First-principles data

orthorhombic iron disilicide (space group Cmce), H interstitial (H_i); r2SCAN with HSE06 band edges; unpaired electron number in the q = +1 state 0.00; unpaired electron number in the q = 0 state 1
monoclinic BiIn3S4 (space group Cc); r2SCAN+rVV10 with HSE06 band edges; depth of the n-type pinning level below EC -0.41 eV
tetragonal As2SeSiY4 (space group I-4m2); r²SCAN; Y 4d orbital occupancy per atom 2.0; Si 3p orbital occupancy per atom 3.2; barycentre of the filled part of the Si 3p band referenced to the Fermi energy -1.28 eV; As 4s orbital occupancy per atom 1.5; barycentre of the filled part of the As 4s band referenced to the Fermi energy -10.58 eV; As 4p orbital occupancy per atom 4.0
monoclinic iridium tetraiodide (space group C2/m); r2SCAN+rVV10 shifted to the HSE06 gap; principal refractive index at 589 nm (29° from a) 2.63; refractive index nb at 589 nm 2.65; 589 nm refractive index for polarization 14° off the c-axis 3.26
hexagonal SnYbZn (space group P6_3mc); r²SCAN; σ_abs/V for a small spherical nanoparticle in water at λ = 400–700 nm 9.3 μm²/μm³; σ_abs/V for a small spherical nanoparticle in water at λ = 700–1350 nm 4.6 μm²/μm³
tetragonal Au2MgPd (space group P4/mmm); PBEsol with spin–orbit coupling; superconducting Tc (mu* = 0.10) 0.00 K; superconducting Tc (mu* = 0.16) 0.00 K
monoclinic AcO8Se2Tl (space group C2/m); r²SCAN; effective electron mass in the b direction 0.58 m0; electron effective mass along the a axis 0.69 m0; effective electron mass along c* 0.79 m0
tetragonal AuBa2Ga7 (space group P-4m2); r²SCAN; electronic density of states N(EF) with SO coupling 0.35 per eV per atom
CdInMoO4 (space group Imma); r2SCAN+U; net magnetization 0.00 Bohr magnetons per atom
hexagonal SnTiZr (space group P-62m); DFT-LDA (remark: doubtful: it includes the strain energy of another functional's geometry); E_f -0.50 eV/atom
orthorhombic Co2CuGe3 (space group Pnma); r²SCAN; mean atomic volume 13.4 Å3/atom
orthorhombic Ca2N4WZn (space group Pmn2_1); r²SCAN (remark: signs depend on the cell's orientation); d33 (SHG) -6.39 pm/V; d32 (SHG) 3.71 pm/V; d31 (SHG) 2.84 pm/V